Calculated properties

At the DFT (PBE) level, ScTaPd$_2$Sn$_2$ (No. 160) shows a cell volume (hexagonal axes, Z = 3) of 376.6 Å³.
According to DFT (r2SCAN), NaMgCd3InO6 (C2) has a cell volume of 290.2 Å³, a number of formula units Z of 2 and a volume per atom of 12.09 Å³.
At the DFT (PBE) level, L12 scandium trialuminide shows a cell volume of 69.23 Å³, a number of formula units Z of 1 and a volume per atom of 17.31 Å³.
According to DFT (r2SCAN), nickel monosilicide (No. 12) has a cell volume (8 atoms) of 99.21 Å³.
At the DFT (r2SCAN) level, CaPd$_2$Ge$_2$ (No. 139) shows a cell volume (Z = 2) of 187.7 Å³ and a volume per atom of 18.77 Å³.
At the DFT (r2SCAN) level, SrCa$_2$O$_2$(O$_2$) (No. 139) shows a cell volume of 197.7 Å³, a number of formula units Z of 2 and a volume per atom of 14.12 Å³.
According to hybrid DFT (HSE06), MgHf$_2$In$_3$ (No. 10) has a cell volume (Z = 1) of 128.6 Å³.
At the hybrid DFT (HSE06) level, Pb$_{16}$HgZr$_{15}$O$_{48}$ (No. 1) shows a cell volume of 1169 Å³, a number of atoms in the cell of 80 and a volume per atom of 14.61 Å³.
At the DFT (r2SCAN) level, RbTlCl$_2$ (No. 38) shows a cell volume (8 atoms) of 256.8 Å³.
At the r2SCANh level, YCu$_{16}$In$_8$B$_7$Se$_{32}$ (No. 81) shows a cell volume of 1353 Å³ and a number of formula units Z of 1.
At the WC level, rocksalt tin(II) telluride shows a cell volume of 249.0 Å³ and a number of atoms in the cell of 8.
At the DFT (r2SCAN) level, Zn$_2$N (No. 58) shows a cell volume (6 atoms) of 72.82 Å³ and a volume per atom of 12.14 Å³.
According to DFT (r2SCAN), BaRhSO$_6$ (No. 149) has a cell volume (Z = 1) of 120.3 Å³ and a volume per atom of 13.37 Å³.
At the r2SCAN-L level, rock-salt TiN (Fm-3m) shows a cell volume of 76.00 Å³ and a number of atoms in the cell of 8.
According to DFT (PBEsol), NiIrSi2 (Pmn21) has a cell volume (8 atoms) of 105.0 Å³ and a volume per atom of 13.12 Å³.
At the RPBE level, β-iron(II) sulfate shows a cell volume of 313.7 Å³ and a number of formula units Z of 4.
According to DFT (PBEsol), Ga$_2$CO (No. 156) has a cell volume (Z = 1) of 50.16 Å³ and a volume per atom of 12.54 Å³.
According to DFT (PBEsol), Cs$_2$Y$_2$MgCdSe$_6$ (No. 38) has a cell volume of 732.6 Å³ and a number of formula units Z of 2.
At the DFT (r2SCAN) level, ZnBe$_4$O$_5$ (No. 82) shows a cell volume (20 atoms) of 153.4 Å³.
At the DFT (r2SCAN) level, MgPtGa$_6$ (No. 12) shows a cell volume (Z = 2) of 294.6 Å³.
According to MACE-MPA-0 (machine-learned potential), Mg$_2$AuAgCd$_2$ (No. 187) has a cell volume (Z = 1) of 120.2 Å³ and a volume per atom of 20.03 Å³.
At the hybrid DFT (HSE06) level, NaLi3H4Se4 (P2) shows a cell volume of 239.9 Å³ and a number of formula units Z of 1.
According to r2SCAN+U, brownmillerite-type Ca$_2$MnGaO$_5$ (No. 62) has a cell volume of 441.7 Å³, a number of atoms in the cell of 36 and a volume per atom of 12.27 Å³.
At the rev-vdW-DF2 level, HOF (No. 19) shows a cell volume (12 atoms) of 111.0 Å³.
At the DFT (r2SCAN) level, Mg$_8$ScPt$_6$ (No. 148) shows a cell volume (hexagonal axes) of 837.5 Å³ and a number of formula units Z of 3.
At the RPBE level, B2 ScCu (Pm-3m) shows a cell volume of 35.82 Å³, a number of formula units Z of 1 and a volume per atom of 17.91 Å³.
According to PET-MAD-S 1.6 (machine-learned potential), L21 Ni$_2$CuSn has a cell volume of 207.2 Å³ and a number of atoms in the cell of 16.
At the r2SCAN+rVV10 level, Ta$_2$O$_3$(C$_2$O$_4$)$_2$ (No. 65) shows a cell volume (34 atoms) of 487.6 Å³.
According to DFT (r2SCAN), ScIrAl$_5$ (No. 123) has a cell volume of 119.1 Å³, a number of formula units Z of 1 and a volume per atom of 17.01 Å³.
At the WC level, ordered In$_{0.5}$Al$_{0.5}$Sb (No. 160) shows a cell volume (hexagonal axes, 12 atoms) of 387.4 Å³ and a volume per atom of 32.28 Å³.
According to PET-MAD-S 1.6 (machine-learned potential), Cs$_2$NaAgF$_6$ (No. 225) has a cell volume of 696.0 Å³ and a number of formula units Z of 4.
According to PW91, Hg$_2$AsI (No. 156) has a cell volume (4 atoms) of 124.8 Å³ and a volume per atom of 31.19 Å³.